Experimentally, SmAlO3 (perovskite, Pnma) has a density of 7.161 g/cm³ (from unit-cell volume). Calculations on rhombohedral SmAlO3 with DFT-PBE yield a D_calc of 7.01 g cm⁻³ and a decomposition energy ΔEd (compound minus competing phases) of 6 meV atom⁻¹.

Calculations on LuYCBr2 (space group P3m1) (temperature: 300, bands: hse06, carriers: electrons, doping: 19) with perturbation theory (r2SCAN) yield an optical dielectric constant (AMSET input) of 6.7.

With r2SCAN+rVV10, we obtain for ThAsTe (space group I4/mmm) a ΔEf of -1.38 eV atom⁻¹.

Calculations on ZrNb3Ru4 (space group Im-3m) with DFT-PBE yield a volume of 16.3 Å³/atom.